[the study of doping limits (r²SCAN, against HSE06's band edges)] BaB₄S₇ [Pmn2₁, no. 31]: n-type doping limit below the conduction-band bottom = 1.45 eV, p-type doping limit above the valence-band top = 0.32 eV, higher doping limit = 1.45 eV
[r2SCAN] Zr₂Ir₄Zn₃ [C2/m, no. 12]: permittivity at 633 nm (ε1) = 6.3, permittivity at 633 nm (ε2) = 21